Q: What does r2SCAN give for tetragonal RhAuZr [I4mm, tetragonal]?
A: The volume of the unit cell (6 atoms) is 105.5 Å³.

Task: estimate the PBEsol result for tetragonal AuCuCs2Cl2Br4 [I4/mmm, tetragonal].
Answer: unit cell volume (20 atoms) 602.8 Å³ and volume per atom 30.14 Å³

Q: What does MACE-MPA-0 (machine-learned potential) give for Ti3NbC2N2 [Cmmm]?
A: The unit cell volume is 161.9 Å³ and the number of formula units Z is 2.

Task: estimate the rev-vdW-DF2 result for cubic PdScMg2 [F-43m, cubic].
Answer: unit cell volume 304.0 Å³, number of formula units Z 4 and volume per atom 19.00 Å³

Q: What does PBE give for orthorhombic ordered Ge0.5Si2Sn0.5C2 [Imm2, orthorhombic]?
A: The unit cell volume (20 atoms) is 262.0 Å³.

Task: estimate the SevenNet-l3i5 (machine-learned potential) result for monoclinic ordered Pb2CdSe1.5Te1.5 [Cm, monoclinic].
Answer: unit cell volume 729.9 Å³ and number of atoms in the cell 24

Task: estimate the SevenNet-l3i5 (machine-learned potential) result for orthorhombic Ni7PdPtRu3 [Pmmm, orthorhombic].
Answer: cell volume V 150.2 Å³ and number of formula units Z 1

Task: estimate the r2SCAN+U result for K2FeO4 [Pnma].
Answer: unit cell volume 454.4 Å³, number of formula units Z 4 and volume per atom 16.23 Å³

Task: estimate the r2SCAN result for rhombohedral CuNi2Si4 [R-3m, rhombohedral].
Answer: volume of the unit cell (hexagonal axes) 274.1 Å³, number of formula units Z 3 and volume per atom 13.05 Å³

Q: What does PBEsol give for cubic Cd2Rh2Mg3Sc5 [F-43m, cubic]?
A: The volume of the conventional unit cell is 1989 Å³ and the number of atoms in the cell is 96.

Task: estimate the HSE06 result for orthorhombic RuCa2O5 [P212121, orthorhombic].
Answer: unit-cell volume (32 atoms) 399.0 Å³

Task: estimate the r2SCAN result for tetragonal CuFe2Mg3Ge3 [P4/nmm, tetragonal].
Answer: cell volume V 290.5 Å³ and number of formula units Z 2

Q: What does PET-OMat-S (machine-learned potential) give for trigonal Sn2AuAg2Cu [P-3m1, trigonal]?
A: The unit cell volume is 117.5 Å³ and the number of formula units Z is 1.

Q: What does r2SCAN+rVV10 give for Ge4SiSe6 [Cc]?
A: The unit cell volume is 1164 Å³ and the number of formula units Z is 4.

Q: What does PBEsol give for monoclinic Ti3HfO8 [Cm, monoclinic]?
A: The volume of the unit cell is 299.3 Å³, the number of formula units Z is 2 and the volume per atom is 12.47 Å³.

Task: estimate the SevenNet-0 (machine-learned potential) result for orthorhombic PtLaSi2 [Cmcm, orthorhombic].
Answer: volume of the unit cell 314.0 Å³ and number of atoms in the cell 16

Q: What does r2SCAN+SOC give for tetragonal MoHf2Si2 [P4/mbm, tetragonal]?
A: The unit cell volume is 165.7 Å³ and the number of formula units Z is 2.

Q: What does vdW-DF-C09 give for orthorhombic AgCa2N [Cmcm, orthorhombic]?
A: The cell volume (16 atoms) is 312.9 Å³ and the volume per atom is 19.56 Å³.

Q: What does rVV10 give for monoclinic As2SeSBr2 [Pm, monoclinic]?
A: The unit cell volume (6 atoms) is 159.4 Å³ and the volume per atom is 26.56 Å³.

Q: What does PBEsol give for rhombohedral CuCo2Sc4 [R-3m, rhombohedral]?
A: The volume of the unit cell (hexagonal axes, 21 atoms) is 353.2 Å³.

Q: What does PBE give for NaCl-type ScSb?
A: The cell volume is 204.4 Å³ and the number of formula units Z is 4.

Task: estimate the PBEsol+D3(BJ) result for cubic Cu3N.
Answer: conventional cell volume 52.11 Å³, number of atoms in the cell 4 and volume per atom 13.03 Å³

Q: What does r2SCAN+rVV10 give for triclinic C17H12BrClN2O [P-1, triclinic]?
A: The cell volume V (68 atoms) is 729.0 Å³.

Task: estimate the EAM (force field) result for Pd2NiAg2Cu7 [Pmm2].
Answer: volume of the conventional unit cell (12 atoms) 160.9 Å³